Within r²SCAN+rVV10, SrHgMo2O8 (space group I-4, No. 82) is found to have a ρ of 6.20 g/cm3, an energy relative to competing phases of 23 meV atom⁻¹ and a crystal binding energy relative to isolated atoms of 5.29 eV atom⁻¹.
calcium strontium orthosilicate (space group Pnma, No. 62) was studied in r2SCAN meta-GGA, where its ρ equals 3.49 g/cm3, its energy relative to competing phases equals 7 meV atom⁻¹ and its crystal binding energy relative to isolated atoms equals 6.13 eV atom⁻¹. As measured, SrCaSiO4 (α'L, Pna21) has a density of 3.946 g/cm³ (X-ray density).
AgScPbO4 (space group I-4, No. 82) was studied in HSE06 hybrid DFT, where its ρ equals 5.288 g/cm3, its average nearest-neighbour interatomic distance equals 2.047 Å, its lattice parameter a equals 5.227 Å, its length of lattice vector c equals 9.749 Å and its mean distance between the lead site and the 4 closest atoms equals 2.043 Å.
Within r²SCAN+rVV10, CaI4 (space group P-1, No. 2) is found to have a ρ of 4.57 g/cm3 and a crystal binding energy relative to isolated atoms of 2.66 eV atom⁻¹.
V4(BO4)(PO4) (space group F-43m, No. 216) was studied in r²SCAN+U, where its ρ equals 4.78 g/cm3 and its energy relative to competing phases equals 141 meV atom⁻¹.
Within r²SCAN+rVV10, germanium-tellurium-selenium glass (19 at.% Ge, 47 at.% Te and 34 at.% Se) (remark: a learned potential made the glass) is found to have a mass density of 5.02 g/cm3.
(La0.84Al0.16)2O3 glass was studied in r²SCAN+rVV10 (remark: a learned potential made the glass), where its mass density equals 5.83 g/cm3.
Within DFT (PBEsol), HfTiC (space group Fmmm, No. 69) is found to have a ρ of 10.30 g/cm3, an average nearest-neighbour interatomic distance of 2.410 Å, a lattice parameter a of 4.878 Å, a unit-cell parameter b of 7.895 Å, a length of lattice vector c of 7.985 Å and a mean distance between the titanium site and the 4 closest atoms of 2.406 Å.
Ca5Sm2Rh (space group R-3m) was studied in r2SCAN meta-GGA, where its ρ equals 3.24 g/cm3, its energy relative to competing phases equals 42 meV atom⁻¹ and its N(E_F) equals 1.01 per eV per atom.
amorphous Zr77Zn13Nb5Te5 oxide was studied in r²SCAN+rVV10 (remark: a learned potential made the glass), where its mass density equals 5.43 g/cm3.
Within r2SCAN meta-GGA, Sc4FeGa3 (space group P4/mmm, No. 123) is found to have a ρ of 5.10 g/cm3.
amorphous Si56Al37Zr7 oxynitride with 6% N was studied in r²SCAN+rVV10 (remark: a learned potential made the glass), where its mass density equals 2.87 g/cm3.
Within r²SCAN+U, ZnMn12Al7Si11O44(AsO4) (space group P1, No. 1) is found to have a ρ of 4.31 g/cm3 and an energy relative to competing phases of 13 meV atom⁻¹.
Mg2SnPBr3 (space group P-3m1, No. 164) was studied in r²SCAN+rVV10, where its ρ equals 4.14 g/cm3, its energy relative to competing phases equals 30 meV atom⁻¹, its crystal binding energy relative to isolated atoms equals 3.34 eV atom⁻¹ and its N(E_F) equals 0.15 per eV per atom.
Pd2AuF11 (space group Ibam, No. 72) was studied in r²SCAN+rVV10 (remark: elastically unstable), where its ρ equals 4.74 g/cm3.
Ba6HfO8 (space group Fm-3m, No. 225) was studied in r2SCAN meta-GGA, where its ρ equals 6.02 g/cm3, its energy relative to competing phases equals 67 meV atom⁻¹ and its crystal binding energy relative to isolated atoms equals 5.76 eV atom⁻¹.